Crystal  Space group  Method  Result
zinc(II) acetate dihydrate (C4H10O6Zn)  C2/c, No. 15  r2SCAN+rVV10  electron effective mass mn* (density of states) 7.7 m_0; conduction band effective density of states Nc at room temperature 5.4e+20 per cm³; energy offset of the second conduction band from the first 0.00 eV; effective mass of a hole (m*h) 16 m_0; mh* (DOS) 23 m_0; valence band effective density of states Nv at room temperature 2.7e+21 per cm³
BiGaRh2S6  P21/m, No. 11  r2SCAN  hull distance 3 meV/atom; cohesive energy (E_coh) 3.99 eV per atom; crystallographic density Dx 5.61 g/cm³; formation enthalpy with spin-orbit coupling -0.595 eV per atom